| Compound | Space group | Case | Functional | Remark | Bethe–Salpeter O 1s photoabsorption cross section at the lowest-energy peak [Mb] |
|---|---|---|---|---|---|
| CdGe$_2$O$_5$ | P-1 | element: O, site: O3 | the Bethe-Salpeter equation for an X-ray absorption spectrum (on r2SCAN's bands) | at one of O's 5 sites | 2.07 |
| LaVO4 | P21/c | element: O | the Bethe-Salpeter equation for an X-ray absorption spectrum (on r2SCAN's bands) | at one of O's 4 sites | 1.94 |